Simulation summary

LaYNi in P21/m by r2SCAN → states at the Fermi level per eV per atom of its element (La 5d) 0.85, states at the Fermi level per eV per atom of its element (La 4f) 0.12, states at the Fermi level per eV per atom of its element (Y 4d) 0.86, states at the Fermi level per eV per atom of its element (Ni 3d) 0.21
K6CoS4 in P63mc by r²SCAN+rVV10 → bulk modulus 27 GPa
Mg2CdS3 in Fdd2, magnesium self-interstitial by r²SCAN with HSE06 band edges (remark: further charges may be stable) → unpaired electrons (charge +2) 0.00, unpaired electrons (charge +1) 1
NbRhS4 in Pmn21 by r²SCAN+rVV10 → nearest neighbours (Nb–S) 2.32 Å, nearest neighbours (Rh–S) 2.36 Å
Rb2MgNiF6 in P4/mmm by r²SCAN+U → mean field temperature 84 K, Curie Weiss temperature -85 K, magnon bandwidth 22 meV, fastest magnon speed 13 km/s, slowest magnon speed 1.6 km/s
F-43m GaP (110)/P-4m2 Si3Ge (112) [diamond structure (110)] by r²SCAN+rVV10 with HSE06 band edges (remark: not checked against measurements) → valence offset (film less substrate) -0.63 eV, conduction offset (film less substrate) 0.75 eV
Sr2Ge3Se8 in C2/m, at a pressure of 4 GPa by r2SCAN → longest distance from Ge to its first shell of neighbours 2.629 Å, change in volume -7.264 %
C11H6Cl2FN in P-1 by r²SCAN+rVV10 → calculated least direct gap 3.69 eV